First-principles data

We ran DFT-PBE on ZrHfSr2O6 in Amm2 and found that its cell volume V is 288.0 Å³ and its number of formula units Z is 2.
When Fe3SbAs2O12 in I41md is calculated with r2SCAN+U, the volume of the unit cell is 738.0 Å³ and the number of atoms in the cell is 72.
When VNa3B6O13 in P212121 is calculated with DFT-PBEsol, the volume of the unit cell (Z = 4) is 989.0 Å³.
When AgCl in P63/mmc is calculated with DFT-PBE, the unit cell volume (4 atoms) is 105.5 Å³.
When ordered Ag4Al1.5Ga1.5 in Pm is calculated with hybrid DFT (HSE06), the volume of the conventional unit cell (14 atoms) is 240.6 Å³ and the volume per atom is 17.19 Å³.
We ran DFT (r2SCAN) on Be2IrMn in Fm-3m and found that its conventional cell volume is 171.0 Å³ and its number of atoms in the cell is 16.
We ran PET-OMAD-S+D3(BJ) (machine-learned potential) on NbRb3Se3Te in R3m and found that its cell volume (hexagonal axes) is 792.5 Å³, its number of formula units Z is 3 and its volume per atom is 33.02 Å³.
When Ta2N in P-31m is calculated with DFT-PBEsol, the volume of the conventional unit cell is 117.9 Å³ and the number of atoms in the cell is 9.
When marcasite FeTe2 in Pnnm is calculated with r2SCAN+D3, the conventional cell volume (6 atoms) is 124.9 Å³.
We ran DFT (r2SCAN) on Pd5Ni3Te in C2/m and found that its volume of the conventional unit cell (36 atoms) is 526.3 Å³ and its volume per atom is 14.62 Å³.
We ran r2SCAN+rVV10 on SrCa3Cu in Pm-3m and found that its cell volume (5 atoms) is 192.1 Å³ and its volume per atom is 38.41 Å³.
When Mn2YRbO6 in P-6m2 is calculated with DFT-PBE, the unit cell volume (Z = 1) is 124.4 Å³.
We ran MACE-MPA-0 (machine-learned potential) on wurtzite AlAs in P63mc and found that its volume of the conventional unit cell is 94.04 Å³ and its number of formula units Z is 2.
When BeCd2MgS4 in Pm is calculated with DFT-PBEsol, the volume of the unit cell is 169.9 Å³, the number of formula units Z is 1 and the volume per atom is 21.24 Å³.
We ran hybrid DFT (HSE06) on MnW3 in Fm-3m and found that its unit cell volume (16 atoms) is 247.1 Å³.
We ran r2SCAN+U+rVV10 on MnYO3 in Cc and found that its volume of the unit cell is 228.0 Å³ and its number of atoms in the cell is 20.
We ran MACE-MPA-0 (machine-learned potential) on Pb3O2S in P-3m1 and found that its cell volume V is 125.0 Å³ and its number of formula units Z is 1.
When WHfO4 in P21/c is calculated with MACE-MPA-0 (machine-learned potential), the conventional cell volume is 151.0 Å³ and the number of formula units Z is 2.
When Ga4Zn9Te11 in Pm is calculated with DFT (r2SCAN), the conventional cell volume is 684.7 Å³ and the number of atoms in the cell is 24.
We ran rVV10 on C18H19I2FeN6O3S2 in Cc and found that its unit cell volume is 2365 Å³ and its number of atoms in the cell is 204.
When SnCu4SiS6 in Cm is calculated with HISS, the volume of the unit cell is 455.0 Å³ and the number of formula units Z is 2.
We ran PET-OMAD-S (machine-learned potential) on HfTaVN3 in P3m1 and found that its unit cell volume is 60.77 Å³ and its number of atoms in the cell is 6.
When TiZrC in R3m is calculated with DFT-PBE, the cell volume V (hexagonal axes) is 137.0 Å³ and the number of atoms in the cell is 9.
When Mg2Cd2S3Se in Cmm2 is calculated with B1WC, the unit-cell volume is 387.9 Å³ and the number of formula units Z is 2.